Simulation summary

Q: What does r2SCAN give for TaPd6Al (P4/mmm, No. 123)?
A: The DOS at the Fermi level (SOC included) is 0.13 per eV per atom.

Q: What does r2SCAN give for ScHfRhCu (F-43m)?
A: The DOS at the Fermi level (SOC included) is 0.66 per eV per atom and the SOC-corrected cohesive energy is 5.37 eV per atom.

Task: estimate the r²SCAN+U result for BiMgNi2O6 (R3, No. 146).
Answer: DOS at the Fermi level (SOC included) 0.20 per eV per atom

Task: estimate the r2SCAN result for Ti2TaP (Cmcm).
Answer: DOS at the Fermi level (SOC included) 0.62 per eV per atom and SOC-corrected cohesive energy 5.90 eV per atom

Task: estimate the r²SCAN+U result for La3Mn4CmO12 (Pm, No. 6).
Answer: DOS at the Fermi level (SOC included) 0.10 per eV per atom

Task: estimate the r²SCAN+rVV10 result for CaSb (P-62m).
Answer: DOS at the Fermi level (SOC included) 0.18 per eV per atom

Task: estimate the r2SCAN result for Hf3Fe (Immm).
Answer: DOS at the Fermi level (SOC included) 0.65 per eV per atom and SOC-corrected cohesive energy 5.68 eV per atom

Task: estimate the r2SCAN result for HfTiRh (P4/nmm).
Answer: DOS at the Fermi level (SOC included) 0.54 per eV per atom and SOC-corrected cohesive energy 5.94 eV per atom

Q: What does r2SCAN give for Ta2NbAu (Cmmm)?
A: The DOS at the Fermi level (SOC included) is 0.72 per eV per atom.

Task: estimate the r2SCAN result for Hf3Cu4Si4 (Immm, No. 71).
Answer: DOS at the Fermi level (SOC included) 0.40 per eV per atom and SOC-corrected cohesive energy 5.28 eV per atom

Q: What does r2SCAN give for BaNiPtGe2 (I-4m2)?
A: The DOS at the Fermi level (SOC included) is 0.58 per eV per atom.

Task: estimate the r2SCAN result for Ti3VIr6 (P21/m).
Answer: DOS at the Fermi level (SOC included) 0.58 per eV per atom and SOC-corrected cohesive energy 6.44 eV per atom

Q: What does r2SCAN give for Sr8NiAu2 (C2/m, No. 12)?
A: The DOS at the Fermi level (SOC included) is 0.66 per eV per atom.

Task: estimate the r2SCAN result for La3NiRh2In2Sn (Amm2, No. 38).
Answer: DOS at the Fermi level (SOC included) 0.60 per eV per atom

Q: What does r2SCAN give for Hf2Ir3Sn2 (R3m, No. 160)?
A: The DOS at the Fermi level (SOC included) is 0.56 per eV per atom.

Q: What does r2SCAN give for Nb3AuC (Cmcm, No. 63)?
A: The DOS at the Fermi level (SOC included) is 0.68 per eV per atom.

Task: estimate the r2SCAN result for YRh5Sb2 (Immm, No. 71).
Answer: DOS at the Fermi level (SOC included) 0.65 per eV per atom

Q: What does r2SCAN give for Sr2RhPtZn6 (Fm-3m, No. 225)?
A: The DOS at the Fermi level (SOC included) is 0.28 per eV per atom.

Task: estimate the r2SCAN result for La4Rh2Au5 (P2/m, No. 10).
Answer: DOS at the Fermi level (SOC included) 0.47 per eV per atom

Task: estimate the r2SCAN result for Ti2MoSn (P4/mmm).
Answer: DOS at the Fermi level (SOC included) 0.48 per eV per atom

Task: estimate the r2SCAN result for Sr3IrZn (Pmmn, No. 59).
Answer: DOS at the Fermi level (SOC included) 0.60 per eV per atom

Task: estimate the r²SCAN+rVV10 result for K3PaPu2Te6 (C2/m, No. 12).
Answer: DOS at the Fermi level (SOC included) 0.73 per eV per atom

Task: estimate the r2SCAN result for CaPt3B (P4mm).
Answer: DOS at the Fermi level (SOC included) 0.34 per eV per atom and SOC-corrected cohesive energy 5.48 eV per atom

Task: estimate the r2SCAN result for Nb3V8Pt (R3m).
Answer: DOS at the Fermi level (SOC included) 0.90 per eV per atom and SOC-corrected cohesive energy 5.23 eV per atom